compound; symmetry; functional; atomic volume [Å³ per atom]
cubic La-Ag-In compound LaAg₄In; F-43m, No. 216; r²SCAN; 21.1